DFT results

1. Fe$_{3}$Al$_{2}$Si$_{3}$O$_{12}$ in #9: r²SCAN+U C$_{11}$ 307 GPa, C$_{12}$ 114 GPa, C$_{13}$ 117 GPa, C$_{22}$ 311 GPa, C$_{23}$ 114 GPa, C$_{33}$ 307 GPa
2. TaO(PO4) in Cc: r²SCAN C$_{11}$ 318 GPa, C$_{12}$ 68.3 GPa, C$_{13}$ 124 GPa, C$_{22}$ 61.0 GPa, C$_{23}$ 17.8 GPa, C$_{33}$ 220 GPa
3. CuBi in Pmma: r²SCAN+rVV10 C$_{11}$ 109 GPa, C$_{12}$ 70.1 GPa, C$_{13}$ 20.2 GPa, C$_{22}$ 110 GPa, C$_{23}$ 16.8 GPa, C$_{33}$ 52.8 GPa
4. Sc$_{2}$SnP in #63: r²SCAN C$_{44}$ 34.8 GPa, C$_{55}$ 79.9 GPa, C$_{66}$ 44.7 GPa
5. Ag$_{4}$Zn$_{2}$Al$_{5}$ in #12: r²SCAN C$_{44}$ 57.7 GPa, C$_{55}$ 64.2 GPa, C$_{66}$ 33.0 GPa, C$_{15}$ -5.3 GPa, C$_{25}$ -0.7 GPa, C$_{35}$ -5.1 GPa
6. Sr$_{2}$IrO$_{5}$ in #62: r²SCAN C$_{11}$ 144 GPa, C$_{12}$ 62.1 GPa, C$_{13}$ 55.5 GPa, C$_{22}$ 199 GPa, C$_{23}$ 70.9 GPa, C$_{33}$ 192 GPa
7. Sc$_{8}$IrAu$_{2}$ in #12: r²SCAN C$_{11}$ 142 GPa, C$_{12}$ 54.9 GPa, C$_{13}$ 62.6 GPa, C$_{22}$ 155 GPa, C$_{23}$ 61.6 GPa, C$_{33}$ 148 GPa
8. Ca2ScTaO6 in P21/m: r²SCAN C$_{11}$ 269 GPa, C$_{12}$ 90.3 GPa, C$_{13}$ 117 GPa, C$_{22}$ 322 GPa, C$_{23}$ 95.8 GPa, C$_{33}$ 297 GPa
9. BaSn$_{2}$As$_{2}$ in #166: r²SCAN+rVV10 C$_{11}$ 96.8 GPa, C$_{12}$ 24.2 GPa, C$_{13}$ 28.0 GPa, C$_{33}$ 62.2 GPa, C$_{44}$ 44.2 GPa, C$_{14}$ -19.8 GPa
10. ordered Mg$_{1.5}$Zn$_{0.5}$Sn in #72: r²SCAN C$_{11}$ 77.9 GPa, C$_{12}$ 38.2 GPa, C$_{13}$ 48.0 GPa, C$_{22}$ 87.8 GPa, C$_{23}$ 28.4 GPa, C$_{33}$ 53.9 GPa
11. AgGeF6 in P-1: r²SCAN C$_{11}$ 64.6 GPa, C$_{12}$ 5.1 GPa, C$_{13}$ 28.4 GPa, C$_{22}$ 43.5 GPa, C$_{23}$ 22.0 GPa, C$_{33}$ 69.1 GPa
12. C20H22F4O6S2 in C2: r²SCAN+rVV10 C$_{44}$ 5.5 GPa, C$_{55}$ 4.6 GPa, C$_{66}$ 4.1 GPa, C$_{15}$ 4.8 GPa, C$_{25}$ 0.2 GPa, C$_{35}$ 2.1 GPa
13. Sr4GaAl3 in Pmm2: r²SCAN C$_{11}$ 81.3 GPa, C$_{12}$ 13.4 GPa, C$_{13}$ 18.0 GPa, C$_{22}$ 47.9 GPa, C$_{23}$ 25.5 GPa, C$_{33}$ 39.3 GPa
14. NdAuAs₂ in Pnma, #62: r²SCAN C$_{44}$ 58.5 GPa, C$_{55}$ 38.0 GPa, C$_{66}$ 38.7 GPa
15. Na2CaCeSe4 in P2/m: r²SCAN+rVV10 C$_{46}$ 5.7 GPa
16. RhIr$_{2}$Al$_{4}$ in #166: r²SCAN C$_{11}$ 325 GPa, C$_{12}$ 132 GPa, C$_{13}$ 131 GPa, C$_{33}$ 296 GPa, C$_{44}$ 70.7 GPa, C$_{14}$ 0.7 GPa
17. C8H20NiO8 in P-1: r²SCAN+rVV10 C$_{45}$ 20.2 GPa, C$_{46}$ 16.2 GPa, C$_{56}$ 15.3 GPa
18. Ba$_{2}$PtAuIn$_{4}$ in #38: r²SCAN C$_{44}$ 17.6 GPa, C$_{55}$ 16.2 GPa, C$_{66}$ 40.7 GPa
19. Zr$_{4}$V$_{3}$Mn$_{5}$ in #38: r²SCAN C$_{11}$ 129 GPa, C$_{12}$ 26.9 GPa, C$_{13}$ 36.9 GPa, C$_{22}$ 205 GPa, C$_{23}$ 31.3 GPa, C$_{33}$ 170 GPa
20. VMoPd$_{4}$ in #47: r²SCAN C$_{11}$ 349 GPa, C$_{12}$ 168 GPa, C$_{13}$ 91.0 GPa, C$_{22}$ 296 GPa, C$_{23}$ 177 GPa, C$_{33}$ 360 GPa
21. ScAgSb$_{2}$ in #129: r²SCAN C$_{11}$ 113 GPa, C$_{12}$ 78.0 GPa, C$_{13}$ 54.5 GPa, C$_{33}$ 75.9 GPa, C$_{44}$ 28.3 GPa, C$_{66}$ 45.6 GPa
22. Sc$_{6}$C$_{2}$NS$_{3}$ in #12: r²SCAN C$_{46}$ 9.6 GPa
23. BaLaFe$_{2}$O$_{6}$ in #123: r²SCAN+U C$_{11}$ 273 GPa, C$_{12}$ 121 GPa, C$_{13}$ 123 GPa, C$_{33}$ 280 GPa, C$_{44}$ 110 GPa, C$_{66}$ 113 GPa
24. Li$_{4}$NbO$_{4}$ in #87: r²SCAN C$_{16}$ -8.9 GPa
25. Sc$_{4}$ZrO in #15: r²SCAN C$_{46}$ 0.7 GPa
26. copper pyrovanadate in #12: r²SCAN C$_{44}$ 62.7 GPa, C$_{55}$ 37.1 GPa, C$_{66}$ 15.0 GPa, C$_{15}$ 9.3 GPa, C$_{25}$ 27.8 GPa, C$_{35}$ 47.4 GPa
27. V$_{2}$Rh$_{5}$Pt in #38: r²SCAN C$_{11}$ 521 GPa, C$_{12}$ 172 GPa, C$_{13}$ 173 GPa, C$_{22}$ 473 GPa, C$_{23}$ 177 GPa, C$_{33}$ 476 GPa
28. Gd$_{5}$O$_{4}$(SeO$_{3}$)$_{2}$Br$_{3}$ in #12: r²SCAN C$_{11}$ 150 GPa, C$_{12}$ 68.1 GPa, C$_{13}$ 26.2 GPa, C$_{22}$ 154 GPa, C$_{23}$ 21.4 GPa, C$_{33}$ 78.9 GPa
29. C$_{6}$H$_{4}$BF$_{3}$N$_{2}$Se in #2: r²SCAN+rVV10 C$_{45}$ 2.2 GPa, C$_{46}$ -1.7 GPa, C$_{56}$ -3.4 GPa
30. Hf$_{2}$ZrNi$_{4}$Bi$_{4}$ in #121: r²SCAN C$_{11}$ 195 GPa, C$_{12}$ 65.1 GPa, C$_{13}$ 63.3 GPa, C$_{33}$ 188 GPa, C$_{44}$ 55.1 GPa, C$_{66}$ 59.2 GPa
31. C$_{12}$H$_{8}$O$_{3}$S in #2: r²SCAN+rVV10 C$_{44}$ 7.2 GPa, C$_{55}$ 0.4 GPa, C$_{66}$ 6.2 GPa, C$_{14}$ 1.1 GPa, C$_{15}$ 0.9 GPa, C$_{16}$ 0.8 GPa
32. Cr$_{3}$Te$_{4}$ in #12: r²SCAN+rVV10 C$_{11}$ 92.6 GPa, C$_{12}$ 34.6 GPa, C$_{13}$ 31.7 GPa, C$_{22}$ 102 GPa, C$_{23}$ 42.4 GPa, C$_{33}$ 100 GPa